Calculated properties

TlCuHfSe3 in Cmcm, holes by r2SCAN + spin-orbit coupling (remark: The undoped crystal's own electrons and holes change the coefficient by 10 μV/K or more up to 10¹⁸ per cm³ at 600 K and up to 10¹⁹ at 900 K, and the second set's often at heavier doping and lower temperature too. Those values hang on the gap, and on giving electrons and holes the same relaxation time. r2SCAN usually makes a gap too narrow. HSE06 gives these bands a gap of 1.19 eV) => Seebeck coefficient S at T = 600 K and doping concentration 1e+18 cm⁻³ 538 μV K⁻¹, Seebeck coefficient S at T = 600 K and doping concentration 1e+19 cm⁻³ 374 μV K⁻¹, Seebeck coefficient S at T = 600 K and doping concentration 1e+20 cm⁻³ 180 μV K⁻¹, Seebeck coefficient S at T = 600 K and doping concentration 1e+21 cm⁻³ 47 μV K⁻¹
mullite-type Bi2Al4O9, point defect V_Al, 4e site (0, 0, 0.26) by r2SCAN with HSE06 band edges (remark: further charges may be stable) => ZPL position for electron capture by a center of charge -2 1.90 eV, relaxation energy for electron capture in charge state -2 1.22 eV, average vibrational quantum for electron capture by a centre of charge -2 68 meV, configuration-coordinate crossing-point barrier for electron capture by the -2 charge state 0.09 eV
monoclinic InGa2PaBr8 in #10 by r2SCAN meta-GGA => r2SCAN-calculated gap in the absence of spin-orbit effects 0.82 eV
ZnCrN2 in Pna21 by r2SCAN meta-GGA => 3d orbital population per Zn atom (occupied states) 9.9, occupied Zn 3d band center relative to the Fermi level -7.00 eV, 3d orbital population per Cr atom (occupied states) 4.3, occupied Cr 3d band center relative to the Fermi level -3.52 eV, 2p orbital population per N atom (occupied states) 4.4, occupied N 2p band center relative to the Fermi level -4.39 eV
rhombohedral Ta2GaC in #160 by r2SCAN meta-GGA => bulk modulus B 212 GPa
Ba3Pd2Ga4 in P-6m2 by r2SCAN meta-GGA => 5p orbital population per Ba atom (occupied states) 6.0, occupied Ba 5p band center relative to the Fermi level -13.70 eV, 4d orbital population per Pd atom (occupied states) 9.5, occupied Pd 4d band center relative to the Fermi level -2.94 eV, 4s orbital population per Ga atom (occupied states) 1.3, occupied Ga 4s band center relative to the Fermi level -6.16 eV
trigonal Mg2ZnO3 in #156, pressurized to 3 GPa by HSE06+BSE => n(589 nm) with excitonic effects 1.874
tetragonal FeIr4Al5 in #123 by r2SCAN meta-GGA => elastic stiffness C11 438 GPa, elastic stiffness C12 141 GPa, elastic stiffness C13 148 GPa, elastic stiffness C33 434 GPa, elastic stiffness C44 147 GPa, elastic stiffness C66 149 GPa
Mn4GaGe3 in R3 by r2SCAN meta-GGA => formation energy -0.08 eV/atom
monoclinic KCu2IBr2 in #11 by HSE06 hybrid DFT => theoretical minimum direct band gap 3.30 eV, theoretical band gap in the presence of spin-orbit coupling 3.21 eV, theoretical E_g^dir (with SOC) 3.21 eV
cubic ZrPdNiAl in #216 by GGA-PBEsol => min. optical phonon freq. at Γ (imag. as negative) 75.16 cm-1
orthorhombic TiGe2 in #70, same cell size and shape as TiSi2 by GGA-PBEsol => D(E) averaged from about 0.2 eV below to about 0.2 eV above E_F 0.334 states/eV per atom, polarization-averaged intraband plasma energy 5.270 eV, direction-averaged resistivity scaling figure of merit (ρ_0λ) 12.56 10⁻¹⁶ Ω m²
amorphous B36N27H21Si16 at 2.786 g/cm³ by r2SCAN+rVV10 (remark: a learned potential made the glass; the glass is under strong stress) => mean Born charge of B 0.84 e, mean Born charge of H -0.21 e, mean Born charge of N -2.60 e, mean Born charge of Si 2.83 e
rhombohedral ZnAlAsTe in #160 by Boltzmann equation in r2SCAN+rVV10 => wave-like tunneling fraction of the lattice thermal conductivity at 300 K from the Boltzmann transport equation with r2SCAN 0.36 %, κ_ph anisotropy ratio (max/min, 300 K, r2SCAN-BTE) 1.30, smallest eigenvalue of the κ_L tensor at 300 K (r2SCAN-BTE) 19.67 W m⁻¹ K⁻¹, average phonon broadening relative to mode frequency at 300 K from the BTE with the r2SCAN functional 0.69 %, mean phonon thermal conductivity κ_ph at 300 K calculated using r2SCAN with van der Waals corrections 23.62 W m⁻¹ K⁻¹
cubic MgCo6GaC2 in #225 by r2SCAN meta-GGA => rigidity modulus 98.5 GPa, Young's modulus 255 GPa, Poisson ratio 0.29, ρ_calc 7.44 g/cm3, bulk modulus 206 GPa, universal anisotropy index A^U 0.14
KIrAu3C6N6 in P312 by r2SCAN meta-GGA => ρ_calc 5.253 g/cm3, average nearest-neighbour interatomic distance 1.466 Å, a 6.938 Å, cell parameter along the c axis 7.418 Å, ⟨d⟩ from the Ir site to its 6 NNs 1.997 Å
tetragonal Sr2MgGa3Sn4 in #115 by r2SCAN meta-GGA => real dielectric function ε_1(633 nm) 7.8, absorptive part ε_2 of the complex permittivity for 633 nm light 27
rhombohedral Hf2V3Pt in #166, +0.75% [0001] uniaxial strain by r2SCAN meta-GGA => average lateral strain -0.252 %
Y4W2Ge3C3 in C2/c by r2SCAN meta-GGA => Y 4d partial density of states at the Fermi level per eV per Y atom 0.40, W 5d partial density of states at the Fermi level per eV per W atom 0.71, Ge 4s partial density of states at the Fermi level per eV per Ge atom 0.025, Ge 4p partial density of states at the Fermi level per eV per Ge atom 0.26, C 2p partial density of states at the Fermi level per eV per C atom 0.098
cubic La3FeSn in #221 by r2SCAN meta-GGA => bulk modulus B 56 GPa
CoAuO2 in P63/mmc, at 600 K by r2SCAN+U => median speed of heat-carrying phonons along the highest-κ direction 3.4 km s⁻¹, median relaxation time of heat-carrying phonons along the highest-κ direction 7.1 ps
rhombohedral KN3 in #166, shear strain of +2.25% between the [1-100] and [11-20] directions by r2SCAN meta-GGA => static k value 4.2 [expt.: unstrained KN3 (I4/mcm): static permittivity 6.9]
CaPa2S6 in P-31m by r2SCAN+rVV10 => ⟨V_Bader⟩(Ca) 14.6 Å^3, ⟨V_Bader⟩(Pa) 18.7 Å^3, ⟨V_Bader⟩(S) 31.7 Å^3
rhombohedral TiSHCl in #160, (0001) biaxial strain, ε = -1.6% by TM => electron effective mass 1.39 m₀